DFT results

We ran r2SCAN+rVV10 on MnCsP (P4/nmm, No. 129) (at 300 K) and found that its v_median of heat carriers along the axis of smallest κ is 0.87 km/s and its median phonon lifetime (heat-carrying modes, minimum-κ direction) is 20 ps.

When Yb(OH)2Cl (Pnma) (at 300 K) is calculated with r2SCAN+rVV10, the v_median of heat carriers along the axis of smallest κ is 1.8 km/s.

When BaSi(PO4)2 (C2/m) (at 300 K) is calculated with DFT (r2SCAN), the median group speed of heat-carrying modes in the direction of best heat conduction is 3.1 km/s and the median phonon lifetime (heat-carrying modes, κ_max direction) is 1.5 ps.

When ThAg2Cs2Se4 (C2/m, No. 12) (at 300 K) is calculated with r2SCAN+rVV10, the median group speed of heat-carrying modes in the direction of best heat conduction is 1.1 km/s and the median phonon lifetime (heat-carrying modes, κ_max direction) is 11 ps.